Computed values

With r²SCAN, we obtain for trigonal BeZrTe [No. 164] a total spin moment of 0.00 μB/formula unit. With r2SCANh, we obtain for spinel MgRh2O4 a total spin moment of 0.00 μB/formula unit. With r2SCAN+rVV10, we obtain for orthorhombic PbCu2Te3 [No. 44] a total spin moment of 0.00 μB/formula unit. Calculations on orthorhombic EuAg2SnSe4 [No. 23] with r2SCAN+rVV10 (remark: the magnetic order is undecided) yield a total spin moment of 0.00 μB/formula unit. With HSE06, we obtain for MgCdS2 [Pna21] a total spin moment of 0.00 μB/formula unit. With GGA-PBE, we obtain for trigonal BaPb2NiO6 [No. 162] a total spin moment of 0.00 μB/formula unit. With r²SCAN, we obtain for orthorhombic NaLi2B2O4F [No. 38] a total spin moment of 0.00 μB/formula unit. Calculations on trigonal GaSnSbSe5 [No. 156] with r2SCAN+rVV10 yield a total spin moment of 0.00 μB/formula unit. Calculations on orthorhombic trifluorosulfonium tetrafluoroborate [No. 62] with optB86b-vdW yield a total spin moment of 0.00 μB/formula unit. Calculations on tetragonal MnCo [No. 123] with LDA (VWN) yield a total spin moment of 0.46 μB/formula unit. Calculations on monoclinic Hf2MoO7 [No. 4] with r2SCAN+rVV10 yield a total spin moment of 0.00 μB/formula unit. Calculations on cubic W15Co [No. 221] with r²SCAN (remark: another spin order may be lower) yield a total spin moment of 2.12 μB/formula unit.